Simulation summary

formula & symmetry & system & theory & calculated band gap [eV] & observed \\
\hline
zinc-blende InP & F-43m & -1.5% biaxial strain in the (001) plane & HSE06@PBE & 1.36 & unstrained InP (cubic (-43m), F-43m): band gap = 1.35 eV \\
RbAg$_{2}$F$_{7}$ & Pnma & - & HSE06 & 2.52 & - \\
Ag3Ga3Sn2 & Pmm2 & - & PBE+SOC & 0.00 & - \\
Na4(CO3)F2 & C2 & - & DD-r2SCANH & 8.81 & - \\